Simulation summary

[r²SCAN+SOC] Na3AgO2 (Ibam): undoped Seebeck coefficient with scattering by density of states (900 K) = -678 μV/K
[HSE06+SOC] AgAlSnTe4 (I-4): undoped Seebeck coefficient with scattering by density of states (600 K) = 19 μV/K, undoped Seebeck coefficient with scattering by density of states (900 K) = -124 μV/K
[r²SCAN+SOC] CaMoN3 (C2/m) (remark: The undoped crystal's own electrons and holes change the coefficient by 10 μV/K or more up to 10¹⁹ per cm³ at 900 K, and the second set's often at heavier doping and lower temperature too. Those values hang on the gap, and on giving electrons and holes the same relaxation time. r2SCAN usually makes a gap too narrow. HSE06 gives these bands a gap of 1.73 eV): undoped Seebeck coefficient with scattering by density of states (600 K) = 6 μV/K, undoped Seebeck coefficient with scattering by density of states (900 K) = 44 μV/K
[HSE06+SOC] IrN2 (P21/c): undoped Seebeck coefficient with scattering by density of states (600 K) = 846 μV/K, undoped Seebeck coefficient with scattering by density of states (900 K) = 558 μV/K
[r²SCAN+SOC] FeSi-type OsSi (P213) (remark: The undoped crystal's own electrons and holes change the coefficient by 10 μV/K or more up to 10¹⁸ per cm³ at 300 K, up to 10²⁰ at 600 K and up to 10²⁰ at 900 K, and the second set's often at heavier doping and lower temperature too. Those values hang on the gap, and on giving electrons and holes the same relaxation time. HSE06 gives these bands a gap of 0.77 eV): undoped Seebeck coefficient with scattering by density of states (300 K) = 353 μV/K, undoped Seebeck coefficient with scattering by density of states (600 K) = 216 μV/K, undoped Seebeck coefficient with scattering by density of states (900 K) = 160 μV/K
[HSE06+SOC] lautite (CuAsS): undoped Seebeck coefficient with scattering by density of states (300 K) = -70 μV/K, undoped Seebeck coefficient with scattering by density of states (600 K) = 35 μV/K, undoped Seebeck coefficient with scattering by density of states (900 K) = 2 μV/K